| compound | symmetry | functional | energy of mixing from TiTe and HfTe in the P-6m2 structure [meV/atom] |
|---|---|---|---|
| HfTi2Te3 | P-62c | r2SCAN+rVV10+SOC | 13.71 |